Calculated properties

According to r2SCAN, SrGaIrO₆ in #149 has a unit-cell volume of 122.9 Å³ and a number of formula units Z of 1.
At the PET-MAD-S 1.6 (machine-learned potential) level, WSbO₅ in #62 shows a unit cell volume (Z = 4) of 464.1 Å³.
According to bond-order (force field), Cd₂SeTe in #160 has a unit cell volume (hexagonal axes) of 367.9 Å³ and a number of formula units Z of 3.
At the SOGGA level, NbAg2 in P6/mmm shows a volume of the conventional unit cell (3 atoms) of 49.31 Å³.
According to MACE-MPA-0 (machine-learned potential), Mg2ScAl3O8 in Cm has a cell volume of 263.4 Å³ and a number of atoms in the cell of 28.
According to r2SCAN+rVV10, C₆H₁₆Br₄CuN₂ in #2 has a unit cell volume of 660.0 Å³ and a number of formula units Z of 2.
At the PBE level, Li₄Ge₄Ta₃NbO₂₀ in #6 shows a unit cell volume of 403.3 Å³, a number of formula units Z of 1 and a volume per atom of 12.60 Å³.
According to PBEsol, ScGaN₂ in #166 has a volume of the conventional unit cell (hexagonal axes) of 123.2 Å³, a number of formula units Z of 3 and a volume per atom of 10.26 Å³.